With PBEsol+DMFT, we obtain for S8V3Zr (#166) (fixed Hf3ZrS8 cell) an electronic heat capacity coefficient γ of 149.5 mJ/(mol K²). With PBEsol+DMFT, we obtain for CoNi2Pd2 (#107) an electronic heat capacity coefficient γ of 133.25 mJ/(mol K²). With PBEsol+DMFT, we obtain for YNi5Al2 (I4/mmm) an electronic heat capacity coefficient γ of 8.976 mJ/(mol K²). Calculations on a free-standing 2D crystal of HfNbS6Zr (#149) (thickness 1 layer) with PBEsol+DMFT yield an electronic heat capacity coefficient γ of 13.950 mJ/(mol K²). With PBEsol+DMFT, we obtain for NbW (#141) an electronic heat capacity coefficient γ of 2.964 mJ/(mol K²). With PBEsol+DMFT, we obtain for HfPTi (#189) an electronic heat capacity coefficient γ of 5.517 mJ/(mol K²). With PBEsol+DMFT, we obtain for RuIrNi2Al4 (Pmm2) an electronic heat capacity coefficient γ of 9.312 mJ/(mol K²). With PBEsol+DMFT, we obtain for CoSi2Zr (#166) an electronic heat capacity coefficient γ of 6.208 mJ/(mol K²). Calculations on CoY2Zn2 (#71) (external pressure of 15 GPa) with PBEsol+DMFT yield an electronic heat capacity coefficient γ of 6.875 mJ/(mol K²). Calculations on Hf2Ni2P4Pd2Ti (#6) (external pressure of 8 GPa) with PBEsol+DMFT yield an electronic heat capacity coefficient γ of 3.84 mJ/(mol K²). Calculations on the (010) face of CoCrP2 (#11) (7.7-Å-thick slab) with PBEsol+DMFT yield an electronic heat capacity coefficient γ of 22.788 mJ/(mol K²). Calculations on Fe3Ge2Tl (#191) with PBEsol+DMFT (remark: not the ground state) yield an electronic heat capacity coefficient γ of 117.12 mJ/(mol K²).